First-principles data

* monoclinic ZrO₂, complex formed by substitutional Si on the Zr site and substitutional N on the O site (Si(Zr)–N(O)): HSE06 hybrid DFT magnetic moment (q = +3) 0 μB, magnetic moment (q = +2) 1 μB, magnetic moment (q = -1) 0 μB
* hexagonal La₂O₃, complex formed by a La vacancy defect and substitutional Ge on the La site (Vac(La)–Ge(La)): HSE06 hybrid DFT (remark: the host may rearrange around Ge_La–v_La(-4); Ge_La–v_La(-4) may not be converged; Ge_La–v_La can rearrange into a lower defect) magnetic moment (q = -4) 0 μB
* zinc-blende AlAs (F-43m), Te on As's site: HSE06 hybrid DFT magnetic moment (q = +1) 0 μB
* 2H-WSe₂, complex formed by an interstitial H atom and substitutional Nb on the W site (Hᵢ–Nb(W)): HSE06 hybrid DFT magnetic moment (q = 0) 0 μB
* diamond cubic Si (Fd3̄m), complex formed by an interstitial F atom and a substitutional Au atom (Fᵢ–Au(Si)): HSE06 hybrid DFT (remark: another spin is within 0.1 eV) magnetic moment (q = 0) 2 μB
* zinc-blende CdTe, complex formed by substitutional P on the Te site and substitutional Cl on the Te site (P(Te)–Cl(Te)): HSE06 hybrid DFT (remark: the host may rearrange around Cl_Te–P_Te(+2)) magnetic moment (q = +2) 0 μB
* fluorite CaF₂, F interstitial (Fᵢ): HSE06 hybrid DFT magnetic moment (q = 0) 1 μB, magnetic moment (q = -1) 0 μB
* alpha-Al2O3 (R-3c), vacancy of Al next to interstitial H: HSE06 hybrid DFT magnetic moment (q = -1) 1 μB, magnetic moment (q = -2) 0 μB
* HfZrO4 (Pc), Al on Hf's site next to Ga on Hf's site, an ordered alloy: HSE06 hybrid DFT magnetic moment (q = -2) 0 μB
* monoclinic HfO₂ (P2₁/c), complex formed by an O vacancy defect and substitutional In on the Hf site (Vac(O)–In(Hf)): HSE06 hybrid DFT magnetic moment (q = +2) 1 μB, magnetic moment (q = +1) 0 μB, magnetic moment (q = -1) 0 μB, magnetic moment (q = -2) 1 μB, magnetic moment (q = -3) 0 μB
* diamond-cubic Ge (Fd3̄m), complex formed by a substitutional Sb atom and a substitutional S atom (Sb(Ge)–S(Ge)): HSE06 hybrid DFT magnetic moment (q = +1) 0 μB
* monoclinic InGaZnO₄ (P2/m), complex formed by an interstitial H atom and a Zn-on-Ga antisite (Hᵢ–Zn(Ga)), chemically ordered alloy: HSE06 hybrid DFT magnetic moment (q = +1) 1 μB, magnetic moment (q = 0) 0 μB
* wurtzite GaN, N vacancy defect (Vac(N)): HSE06 hybrid DFT magnetic moment (q = +3) 0 μB, magnetic moment (q = +1) 0 μB, magnetic moment (q = 0) 1 μB
* zinc-blende ZnSe (F4̄3m), complex formed by substitutional Li on the Zn site and substitutional Al on the Zn site (Li(Zn)–Al(Zn)): HSE06 hybrid DFT magnetic moment (q = 0) 0 μB
* cubic C (Fd3̄m), complex formed by a substitutional S atom and a substitutional O atom (S(C)–O(C)): HSE06 hybrid DFT (remark: O_C–S_C(-2) has rearranged away from the named sites) magnetic moment (q = -2) 0 μB
* 4H-SiC (P6₃mc), complex formed by a Si vacancy defect and substitutional As on the Si site (Vac(Si)–As(Si)): HSE06 hybrid DFT (remark: As_Si–v_Si can rearrange into a lower defect; another spin is within 0.1 eV) magnetic moment (q = -1) 2 μB